Calculated properties

## hexagonal Ag1 In1 Ti1 (space group P6_3/mmc), (11-20) facet, 4.6 Å thick layer
PBEsol results
DOS within ~0.2 eV of E_F: 1.117 states/eV per atom

## tetragonal Ag1 Sc4 Zr1 (space group P4/mmm), (101) facet, 9.3 Å thick layer
HSE06 results
DOS within ~0.2 eV of E_F: 0.713 states/eV per atom

## tetragonal F4 Tl2 V1 (space group I4/mmm), (110) biaxial strain, ε_∥ = -3%, ε_⊥ = 0
r2SCAN results
DOS within ~0.2 eV of E_F: 0.137 states/eV per atom
DOS spin polarization near E_F: 76.18 %
maximum spin magnetic moment on a single atom: 2.635 μ_B
strain energy per atom: 14.25 meV atom⁻¹
mean in-plane stress (negative in compression): -4.321 GPa

## tetragonal Co1 Fe1 Si2 Sr1 (space group I-4m2), biaxial ε_∥ = +1.5%, (001) plane
HSE06 results
DOS within ~0.2 eV of E_F: 0.297 states/eV per atom
strain energy per atom: 6.400 meV atom⁻¹
mean in-plane stress (negative in compression): 4.025 GPa

## Mg3Y3PdCu2 (space group P-62m), (10-10) surface, 6.4 Å film
r2SCAN results
DOS within ~0.2 eV of E_F: 0.776 states/eV per atom

## Ag2CuAsTe4 (space group I-4)
r2SCAN results
DOS within ~0.2 eV of E_F: 0.219 states/eV per atom

## tetragonal Al3 Fe4 (space group I4/mmm), under uniaxial strain of +4.5% in the [001] direction, other dimensions fixed
v2-sregTM results
DOS within ~0.2 eV of E_F: 0.496 states/eV per atom
DOS spin polarization near E_F: -8.38 %
maximum spin magnetic moment on a single atom: 2.438 μ_B

## tetragonal Si1 Ta1 V1 (space group P4/nmm), lattice fixed to that of HfTaSi
TM results
remark: doubtful: the cell isn't fully relaxed
DOS within ~0.2 eV of E_F: 0.925 states/eV per atom

## tetragonal Ag1 Au1 Ni6 (space group P4/mmm), ferromagnetic configuration
WC results
DOS within ~0.2 eV of E_F: 1.500 states/eV per atom
DOS spin polarization near E_F: -76.84 %
maximum spin magnetic moment on a single atom: 0.559 μ_B

## rhombohedral Al5 N2 P2 Sb1 (space group R3m)
PBEsol results
remark: doubtful
DOS within ~0.2 eV of E_F: 0.180 states/eV per atom

## hexagonal Nb3 Ta4 (space group P6/mmm), lattice fixed to that of Ta4V3
vdW-DF-cx results
DOS within ~0.2 eV of E_F: 0.813 states/eV per atom

## rhombohedral C3 Ge1 Si6 (space group R3m), under 4.5 GPa pressure
HSE06 results
DOS within ~0.2 eV of E_F: 0.212 states/eV per atom